We ran r²SCAN on NiPdZn10 [Imm2] and found that its volume of the unit cell is 323.7 Å³, its number of formula units Z is 2 and its volume per atom is 13.49 Å³. When tetragonal Sr₂Ti₂As₂OF₂ [I4/mmm] is calculated with BLYP, the volume of the unit cell (Z = 2) is 339.5 Å³. We ran r²SCAN on triclinic Ba₁₅Lu₁₅ScIr₄O₄₅ [P1] and found that its volume of the unit cell is 1230 Å³, its number of atoms in the cell is 80 and its volume per atom is 15.38 Å³. We ran PET-OMAD-S (machine-learned potential) on rhombohedral Nb₂Si₃C₅ [R3m] and found that its volume of the unit cell (hexagonal axes) is 354.5 Å³ and its number of formula units Z is 3. When monoclinic Cs₂Al₂As₂S [C2/m] is calculated with HSE, the volume of the unit cell is 416.8 Å³ and the number of formula units Z is 2. When tetragonal Ti₂VBi [P4/mmm] is calculated with PET-OMat-S (machine-learned potential), the volume of the unit cell is 72.29 Å³ and the number of formula units Z is 1. We ran GGA-PBEsol on CsSrBr2Cl [Pm] and found that its volume of the unit cell (Z = 1) is 196.8 Å³. When monoclinic SnSiGeO₆ [P2] is calculated with MACE-MPA-0 (machine-learned potential), the volume of the unit cell is 158.4 Å³ and the number of formula units Z is 1. When tetragonal Ba₄H₄ICl₃ [I4mm] is calculated with r²SCAN, the volume of the unit cell (Z = 2) is 601.1 Å³. We ran r2SCAN+rVV10 on hexagonal Ag₂PtMoTe₆ [P6̄] and found that its volume of the unit cell (40 atoms) is 1038 Å³. We ran GGA-PBEsol on hexagonal Ni₃In₂Au [P6/mmm] and found that its volume of the unit cell is 97.99 Å³ and its number of atoms in the cell is 6. We ran PET-OMAD-S (machine-learned potential) on lautite (CuAsS) [Pnma] and found that its volume of the unit cell is 226.9 Å³ and its number of formula units Z is 4. When tetragonal Tl₂NbO₃F [I4mm] is calculated with GGA-PBEsol, the volume of the unit cell (14 atoms) is 231.7 Å³. When cubic Mn₂Co₂₁B₆ [Fm3̄m] is calculated with r²SCAN, the volume of the unit cell (116 atoms) is 1130 Å³. When rhombohedral Ti₅P₂Te₄ [R3̄m] is calculated with r2SCAN+rVV10, the volume of the unit cell (hexagonal axes) is 675.2 Å³ and the number of atoms in the cell is 33. When Ta3Cu [Cmmm] is calculated with r²SCAN, the volume of the unit cell is 131.9 Å³ and the number of atoms in the cell is 8. We ran r²SCAN on orthorhombic Mg₃ZnSTeSe₂ [Amm2] and found that its volume of the unit cell is 417.7 Å³ and its number of formula units Z is 2. When rhombohedral InAl₄N₅ [R3m] is calculated with GGA-PBEsol, the volume of the unit cell (hexagonal axes) is 342.5 Å³ and the number of formula units Z is 3. When ZnHfN2 [I-42d] is calculated with r²SCAN, the volume of the unit cell (16 atoms) is 215.0 Å³. We ran SevenNet-0 (machine-learned potential) on orthorhombic K₂Ga₂O₂TeS [Pmm2] and found that its volume of the unit cell (8 atoms) is 188.6 Å³ and its volume per atom is 23.57 Å³. When tetragonal AgInSnTe₄ [I4̄] is calculated with r2SCAN+rVV10, the volume of the unit cell (14 atoms) is 477.4 Å³. We ran PET-OMat-S (machine-learned potential) on m-zirconium oxide and found that its volume of the unit cell (Z = 4) is 144.5 Å³. We ran r2SCAN+rVV10 on monoclinic lanthanum diselenide [P2₁/c] and found that its volume of the unit cell is 311.5 Å³ and its number of formula units Z is 4. We ran r2SCAN+D4 on TaMn2 [P63/mmc] and found that its volume of the unit cell is 169.4 Å³, its number of formula units Z is 4 and its volume per atom is 14.12 Å³.